Pd3Ge2 (space group Cmcm), (111) surface by r²SCAN+rVV10 -> surface formation energy 1.47 J m-2
RaBiO3 (space group Pm-3m, cubic), (2 1 0) face by r²SCAN+rVV10 -> surface formation energy 0.86 J m-2